Compound & Symmetry & Theory & Remark & Result \\
\hline
In$_{2}$B$_{2}$N$_{3}$As & #156 & vdW-DF-cx & - & volume of the conventional unit cell 105.6 Å³; number of atoms in the cell 8 \\
La$_{4}$CoPt$_{3}$ intermetallic & #25 & r2SCAN & - & volume of the conventional unit cell (8 atoms) 197.9 Å³; volume per atom 24.74 Å³ \\
ZrSnS$_{2}$Se$_{2}$ & #6 & BEEF-vdW & - & volume of the conventional unit cell (Z = 1) 167.3 Å³ \\
ordered Sn$_{0.5}$Ge$_{0.5}$Te & #6 & PBEsol & - & volume of the conventional unit cell (12 atoms) 344.9 Å³ \\
rock-salt ZrC & #225 & r2SCAN & - & volume of the conventional unit cell 104.6 Å³; number of formula units Z 4 \\
hafnium tin telluride (HfSn$_{2}$Te$_{6}$) & #164 & rev-vdW-DF2 & - & volume of the conventional unit cell (9 atoms) 293.3 Å³ \\
Zn$_{7}$S$_{2}$Se$_{2}$Te$_{3}$ & #12 & r2SCAN & - & volume of the conventional unit cell (Z = 2) 571.2 Å³ \\
zinc oxide (ZnO) & #221 & rigid-ion Morse (force field) & - & volume of the conventional unit cell 17.19 Å³; number of atoms in the cell 2; volume per atom 8.594 Å³ \\
CaAu$_{4}$Al$_{8}$ intermetallic & #139 & PBEsol & - & volume of the conventional unit cell (Z = 2) 449.3 Å³ \\
PtSn$_{4}$S$_{8}$Se$_{2}$ & #156 & rev-vdW-DF2 & - & volume of the conventional unit cell 339.7 Å³; number of atoms in the cell 15; volume per atom 22.65 Å³ \\
Ge3SSeTe & P3m1 & AM05 & - & volume of the conventional unit cell 135.0 Å³; number of atoms in the cell 6 \\
PdAu$_{2}$Sn$_{4}$ intermetallic & #166 & PET-MAD-S 1.6 (machine-learned potential) & - & volume of the conventional unit cell (hexagonal axes) 484.3 Å³; number of formula units Z 3 \\
manganese palladium oxide (MnPdO$_{4}$) & #43 & r2SCAN+U & - & volume of the conventional unit cell 471.8 Å³; number of formula units Z 8 \\
AlB$_{3}$Sb$_{4}$ & #25 & PBE+D3(BJ) & doubtful: it relaxed to a cell whose proportions differ from the given one's by over 8% & volume of the conventional unit cell 185.5 Å³; number of atoms in the cell 8; volume per atom 23.19 Å³ \\
Mg$_{2}$AuAg intermetallic & #225 & r2SCAN & - & volume of the conventional unit cell 282.2 Å³; number of atoms in the cell 16 \\
barium palladium phosphide (Ba$_{3}$Pd$_{4}$P$_{4}$) & #47 & r2SCAN & - & volume of the conventional unit cell (11 atoms) 238.4 Å³; volume per atom 21.67 Å³ \\
BiSbSeTe$_{2}$ & #12 & PBE+D3(BJ) & - & volume of the conventional unit cell (20 atoms) 611.8 Å³ \\
SrAg2SiTe4 & I222 & PBEsol & - & volume of the conventional unit cell (Z = 2) 467.9 Å³ \\
TaRhIrCo intermetallic & #47 & PET-OMat-S (machine-learned potential) & - & volume of the conventional unit cell (Z = 1) 56.20 Å³ \\
tantalum niobium germanide (TaNb$_{2}$Ge$_{2}$) & #127 & r2SCAN & - & volume of the conventional unit cell (Z = 2) 166.1 Å³ \\
BaCo2CO & Fmmm & PBE & - & volume of the conventional unit cell 693.0 Å³; number of formula units Z 8; volume per atom 17.33 Å³ \\
TiAg intermetallic & #129 & AM05 & - & volume of the conventional unit cell (Z = 2) 65.66 Å³; volume per atom 16.42 Å³ \\
copper indium tin oxide (CuInSn$_{2}$O$_{6}$) & #146 & r2SCAN & - & volume of the conventional unit cell (hexagonal axes) 372.7 Å³; number of formula units Z 3 \\
SnMgS2 & P-6m2 & vdW-DF2 & - & volume of the conventional unit cell (8 atoms) 264.7 Å³ \\
lanthanum nickel phosphide (LaNi$_{2}$P$_{2}$) & #139 & r2SCAN & - & volume of the conventional unit cell 154.9 Å³; number of formula units Z 2 \\
MgCuZn4O6 & P3m1 & CHGNet 0.3.0 (machine-learned potential) & - & volume of the conventional unit cell (Z = 1) 147.2 Å³ \\
Sc2In8O11 & I4/m & r2SCAN & - & volume of the conventional unit cell 744.2 Å³; number of atoms in the cell 42 \\
TaV7N8 & Fmm2 & LDA & - & volume of the conventional unit cell (64 atoms) 548.0 Å³; volume per atom 8.562 Å³ \\
Ba2TmBiO6 & C2/m & PBE & - & volume of the conventional unit cell (20 atoms) 319.4 Å³ \\
double perovskite Ba$_{2}$MgTeO$_{6}$ & - & HSEsol & - & volume of the conventional unit cell 521.2 Å³; number of atoms in the cell 40 \\
beryllium telluride (BeTe) & #129 & r2SCAN & - & volume of the conventional unit cell (Z = 2) 101.3 Å³ \\
PtPdCo2SiGe3 & Pm & PBE & - & volume of the conventional unit cell 116.5 Å³; number of atoms in the cell 8 \\